Calculated properties

CsS$_2$V (C2/c), at 600 K
functional: r²SCAN+rVV10
κ$_L$ along a: 0.76 W/m·K
lattice thermal conductivity κ$_l$ in the b direction: 0.39 W/m·K
phonon thermal conductivity parallel to c: 2.4 W/m·K

CaMoO$_6$Sr$_2$ (P2$_1$/c), at 300 K
functional: DFT-r2SCAN
κ$_L$ along a: 2.2 W/m·K
lattice thermal conductivity κ$_l$ in the b direction: 2.2 W/m·K
phonon thermal conductivity parallel to c: 2.5 W/m·K

Mg$_4$O$_5$Zn (C2/m), at 600 K
functional: DFT-r2SCAN
lattice thermal conductivity: 7.8 W/m·K
phonon thermal conductivity of the isotopically pure crystal: 7.9 W/m·K
lattice thermal conductivity including grain-boundary scattering (100 nm grains): 5.8 W/m·K
thermal diffusivity of the lattice: 1.9 mm²/s
C$_V$: 4.10 MJ/(m³ K)
heat-capacity-weighted anharmonic phonon linewidth as a percentage of frequency: 3.5

Cr$_2$GaO$_6$Sc (R3), at 600 K
functional: r²SCAN+U
κ$_L$ along a: 7.6 W/m·K
lattice thermal conductivity κ$_l$ in the b direction: 7.6 W/m·K
phonon thermal conductivity parallel to c: 7.2 W/m·K

Ba4Cu3ScO9 (Pm-3n), at 600 K
functional: DFT-r2SCAN
remark: metallic, and in good metals electrons carry most of the heat; the lattice part leaves out scattering by electrons, so may be too high
lattice thermal conductivity: 2.3 W/m·K
phonon thermal conductivity of the isotopically pure crystal: 2.3 W/m·K
lattice thermal conductivity including grain-boundary scattering (100 nm grains): 1.9 W/m·K
thermal diffusivity of the lattice: 0.84 mm²/s
C$_V$: 2.69 MJ/(m³ K)
heat-capacity-weighted anharmonic phonon linewidth as a percentage of frequency: 5.8

BaCrCuTe$_3$ (P2$_1$/m), at 600 K
functional: r²SCAN+rVV10
lattice thermal conductivity: 0.92 W/m·K
phonon thermal conductivity of the isotopically pure crystal: 0.93 W/m·K
lattice thermal conductivity including grain-boundary scattering (100 nm grains): 0.77 W/m·K
thermal diffusivity of the lattice: 0.63 mm²/s
C$_V$: 1.46 MJ/(m³ K)
heat-capacity-weighted anharmonic phonon linewidth as a percentage of frequency: 6.6

MgO$_3$Zn$_2$ (Imm2), at 600 K
functional: DFT-r2SCAN
lattice thermal conductivity: 14 W/m·K
phonon thermal conductivity of the isotopically pure crystal: 15 W/m·K
lattice thermal conductivity including grain-boundary scattering (100 nm grains): 9.2 W/m·K
thermal diffusivity of the lattice: 4.4 mm²/s
C$_V$: 3.27 MJ/(m³ K)
heat-capacity-weighted anharmonic phonon linewidth as a percentage of frequency: 2.3

CaTeO4 (Pbcn), at 600 K
functional: DFT-r2SCAN
κ$_L$ along a: 2.5 W/m·K
lattice thermal conductivity κ$_l$ in the b direction: 2.3 W/m·K
phonon thermal conductivity parallel to c: 3.9 W/m·K

Ba$_2$BrI$_3$ (C2/m), at 300 K
functional: r²SCAN+rVV10
κ$_L$ along a: 0.62 W/m·K
lattice thermal conductivity κ$_l$ in the b direction: 0.93 W/m·K
phonon thermal conductivity parallel to c: 0.54 W/m·K

MnO$_5$Ti$_2$ (C2/c), at 600 K
functional: r²SCAN+U
κ$_L$ along a: 3.4 W/m·K
lattice thermal conductivity κ$_l$ in the b direction: 2.9 W/m·K
phonon thermal conductivity parallel to c: 3.5 W/m·K

spinel tritin tetranitride, at 300 K
functional: DFT-r2SCAN
lattice thermal conductivity: 43 W/m·K
phonon thermal conductivity of the isotopically pure crystal: 46 W/m·K
lattice thermal conductivity including grain-boundary scattering (100 nm grains): 13 W/m·K
thermal diffusivity of the lattice: 19 mm²/s
C$_V$: 2.32 MJ/(m³ K)
heat-capacity-weighted anharmonic phonon linewidth as a percentage of frequency: 0.69

lanthanum iron oxide perovskite (Pnma), at 600 K
functional: r²SCAN+U
lattice thermal conductivity: 2.7 W/m·K
phonon thermal conductivity of the isotopically pure crystal: 2.7 W/m·K
lattice thermal conductivity including grain-boundary scattering (100 nm grains): 2.2 W/m·K
thermal diffusivity of the lattice: 0.84 mm²/s
C$_V$: 3.21 MJ/(m³ K)
heat-capacity-weighted anharmonic phonon linewidth as a percentage of frequency: 6.5

Cs2KBP2 (C2/m), at 300 K
functional: r²SCAN+rVV10
lattice thermal conductivity: 0.47 W/m·K
phonon thermal conductivity of the isotopically pure crystal: 0.47 W/m·K
lattice thermal conductivity including grain-boundary scattering (100 nm grains): 0.41 W/m·K
thermal diffusivity of the lattice: 0.44 mm²/s
C$_V$: 1.07 MJ/(m³ K)

PdGeSe3 (C2/m), at 300 K
functional: r²SCAN+rVV10
lattice thermal conductivity: 7.3 W/m·K
phonon thermal conductivity of the isotopically pure crystal: 7.7 W/m·K
lattice thermal conductivity including grain-boundary scattering (100 nm grains): 4.9 W/m·K
thermal diffusivity of the lattice: 4.6 mm²/s
C$_V$: 1.59 MJ/(m³ K)
heat-capacity-weighted anharmonic phonon linewidth as a percentage of frequency: 0.81

B$_4$CaS$_7$ (Pmn2$_1$), at 300 K
functional: DFT-r2SCAN
κ$_L$ along a: 1.5 W/m·K
lattice thermal conductivity κ$_l$ in the b direction: 2.8 W/m·K
phonon thermal conductivity parallel to c: 3.8 W/m·K

Be$_4$CdTe$_5$ (I$\bar{4}$m2), at 600 K
functional: r²SCAN+rVV10
lattice thermal conductivity: 4.9 W/m·K
phonon thermal conductivity of the isotopically pure crystal: 5.1 W/m·K
lattice thermal conductivity including grain-boundary scattering (100 nm grains): 3.4 W/m·K
thermal diffusivity of the lattice: 3.0 mm²/s
C$_V$: 1.62 MJ/(m³ K)
heat-capacity-weighted anharmonic phonon linewidth as a percentage of frequency: 1.7

BeMgS$_2$ (Cm), at 300 K
functional: DFT-r2SCAN
lattice thermal conductivity: 21 W/m·K
phonon thermal conductivity of the isotopically pure crystal: 22 W/m·K
lattice thermal conductivity including grain-boundary scattering (100 nm grains): 12 W/m·K
thermal diffusivity of the lattice: 12 mm²/s
C$_V$: 1.85 MJ/(m³ K)
heat-capacity-weighted anharmonic phonon linewidth as a percentage of frequency: 0.74

P$_4$RuSi$_4$ (P1), at 600 K
functional: DFT-r2SCAN
lattice thermal conductivity: 18 W/m·K
phonon thermal conductivity of the isotopically pure crystal: 19 W/m·K
lattice thermal conductivity including grain-boundary scattering (100 nm grains): 9.7 W/m·K
thermal diffusivity of the lattice: 7.9 mm²/s
C$_V$: 2.32 MJ/(m³ K)
heat-capacity-weighted anharmonic phonon linewidth as a percentage of frequency: 0.68

AsBiNiO$_5$ (P$\bar{1}$), at 600 K
functional: r²SCAN+U
lattice thermal conductivity: 2.5 W/m·K
phonon thermal conductivity of the isotopically pure crystal: 2.5 W/m·K
lattice thermal conductivity including grain-boundary scattering (100 nm grains): 1.9 W/m·K
thermal diffusivity of the lattice: 0.86 mm²/s
C$_V$: 2.91 MJ/(m³ K)
heat-capacity-weighted anharmonic phonon linewidth as a percentage of frequency: 4.3

Ga$_2$P$_2$Sr (P6$_3$/mmc), at 600 K
functional: DFT-r2SCAN
lattice thermal conductivity: 4.9 W/m·K
phonon thermal conductivity of the isotopically pure crystal: 4.9 W/m·K
lattice thermal conductivity including grain-boundary scattering (100 nm grains): 3.5 W/m·K
thermal diffusivity of the lattice: 2.7 mm²/s
C$_V$: 1.81 MJ/(m³ K)
heat-capacity-weighted anharmonic phonon linewidth as a percentage of frequency: 2.1

xenotime ytterbium(III) phosphate, at 600 K
functional: DFT-r2SCAN
κ$_L$ along a: 5.5 W/m·K
lattice thermal conductivity κ$_l$ in the b direction: 5.5 W/m·K
phonon thermal conductivity parallel to c: 7.4 W/m·K

CaO$_6$SnTi$_2$ (Amm2), at 300 K
functional: DFT-r2SCAN
κ$_L$ along a: 6.8 W/m·K
lattice thermal conductivity κ$_l$ in the b direction: 5.5 W/m·K
phonon thermal conductivity parallel to c: 3.4 W/m·K

tribarium silicate (Ba$_3$SiO$_5$) (I4/mcm), at 300 K
functional: DFT-r2SCAN
κ$_L$ along a: 1.5 W/m·K
lattice thermal conductivity κ$_l$ in the b direction: 1.5 W/m·K
phonon thermal conductivity parallel to c: 1.4 W/m·K

β-cerium disulfide, at 600 K
functional: DFT-r2SCAN
lattice thermal conductivity: 1.4 W/m·K
phonon thermal conductivity of the isotopically pure crystal: 1.4 W/m·K
lattice thermal conductivity including grain-boundary scattering (100 nm grains): 1.2 W/m·K
thermal diffusivity of the lattice: 0.80 mm²/s
C$_V$: 1.80 MJ/(m³ K)
heat-capacity-weighted anharmonic phonon linewidth as a percentage of frequency: 4.1